Cu₂ZnHfSe₄ in I4̄ by mBEEF => conventional cell volume (Z = 2) 369.9 Å³
TaPd₂Cu in I4/mmm by r2SCAN+SOC => conventional cell volume 116.1 Å³, number of formula units Z 2